First-principles data

## CsTlF2 in P4/nmm
r²SCAN+rVV10 results
magnetic moment: 0.00 μB/formula unit

## zinc-blende BeTe
r2SCAN meta-GGA results
magnetic moment: 0.00 μB/formula unit